Task: estimate the r2SCAN+rVV10 result for the bct indium(101)/orthorhombic Ir2Si(100) interface, fit 2.
Answer: ideal work of separation (W_sep) 3.19 J/m^2, shortest nearest-neighbour distance across the interface 2.62 Å and contact potential difference V_CPD -0.699 eV